PBEsol gives Al2TaNbO8 [Cm] a unit cell volume of 284.6 Å³ and a number of atoms in the cell of 24. PET-OMAD-S (machine-learned potential) predicts that Ag2Si3 [P-3m1] has a cell volume of 88.83 Å³ and a number of atoms in the cell of 5. PBE gives LiBe2BO4 [Pc] a unit-cell volume (16 atoms) of 114.6 Å³. PBE+U gives Cs3Mn2F7 [I4/mmm] a unit cell volume of 459.6 Å³, a number of formula units Z of 2 and a volume per atom of 19.15 Å³. LDA predicts that Ba2Pt3 [P-3m1] has a unit cell volume (5 atoms) of 160.0 Å³. HSE06+D3 predicts that Bi4Te5 [C2/m] has a unit-cell volume of 2858 Å³, a number of atoms in the cell of 90 and a volume per atom of 31.76 Å³. r2SCAN predicts that BaSrAg2O8 [P1] has a unit-cell volume (12 atoms) of 181.3 Å³. PBEsol predicts that Y2ScInF12 [I-42m] has a conventional cell volume (Z = 2) of 599.0 Å³. r2SCAN gives Tb6Ni2Hg [Immm] a volume of the unit cell (Z = 4) of 898.9 Å³. HSEsol predicts that CsRbV2N4 [F-43m] has a unit cell volume (32 atoms) of 548.6 Å³ and a volume per atom of 17.14 Å³. PET-OMAD-S (machine-learned potential) predicts that IrRhZnAl [F-43m] has a cell volume V of 211.5 Å³ and a number of formula units Z of 4. r2SCAN gives Li2BrCl [P4/mmm] a unit cell volume of 74.86 Å³ and a number of atoms in the cell of 4. PBE+D3(BJ) predicts that BiSb5Te9 [Cm] has a unit cell volume of 955.3 Å³ and a number of formula units Z of 2. PET-MAD-S 1.6 (machine-learned potential) predicts that A15 V3Si [Pm-3n] has a volume of the unit cell (Z = 2) of 102.5 Å³. r2SCAN gives Sc3Hf3TaN8 [R-3m] a unit cell volume (hexagonal axes) of 540.5 Å³ and a number of formula units Z of 3. OFR2 gives MgHg3S4 [R3m] a unit cell volume (hexagonal axes) of 596.9 Å³ and a number of formula units Z of 3. PET-OMAD-S (machine-learned potential) gives AuCu3-type ScPd3 a cell volume of 61.46 Å³, a number of atoms in the cell of 4 and a volume per atom of 15.36 Å³. r2SCAN predicts that LaPtSi3 [I4mm] has a unit cell volume (Z = 2) of 183.9 Å³. r2SCAN+rVV10 gives Rb2Ca2BiP [P4mm] a unit cell volume of 222.3 Å³, a number of atoms in the cell of 6 and a volume per atom of 37.05 Å³. r2SCAN gives HgSnSe [C2/m] a unit cell volume (12 atoms) of 332.8 Å³ and a volume per atom of 27.73 Å³. r2SCAN+rVV10 predicts that Ti4PdAg [Cmmm] has a cell volume of 196.2 Å³ and a number of formula units Z of 2. GFN1-xTB (tight binding) predicts that InGa2AlP4 [P-42m] has a volume of the unit cell (8 atoms) of 182.8 Å³. PBEsol gives NaLi3Sr2Te4 [Cm] a cell volume V of 586.1 Å³, a number of atoms in the cell of 20 and a volume per atom of 29.31 Å³. PBEsol predicts that In5GaN6 [P31m] has a volume of the unit cell of 176.5 Å³ and a number of formula units Z of 1. SevenNet-0 (machine-learned potential) gives Si4C3Ge [Amm2] a unit cell volume (16 atoms) of 203.0 Å³ and a volume per atom of 12.69 Å³. SevenNet-0 (machine-learned potential) gives SrPbHfTiO6 [I-4] a conventional cell volume (20 atoms) of 264.0 Å³. r2SCAN+rVV10 gives CsPtGa4Ge2 [P4/mmm] a unit cell volume of 182.9 Å³ and a number of formula units Z of 1. r2SCAN+U predicts that MnCr2O4 [Pnma] has a cell volume (Z = 4) of 272.4 Å³. r2SCAN predicts that KPtO3 [Pm-3m] has a volume of the unit cell of 62.60 Å³ and a number of formula units Z of 1. r2SCAN+rVV10 predicts that C8H10BrN3O2 [Cc] has a unit-cell volume of 917.8 Å³, a number of formula units Z of 4 and a volume per atom of 9.560 Å³. PET-OMat-S (machine-learned potential) gives trigonal Li2ZrF6 a unit cell volume of 103.6 Å³ and a number of formula units Z of 1. r2SCAN gives perovskite-type LaRh3B a unit-cell volume of 77.20 Å³ and a number of atoms in the cell of 5.